1. CrTe5 (space group P2/m): DFT (r2SCAN) cell volume V (6 atoms) 180.8 Å³, volume per atom 30.14 Å³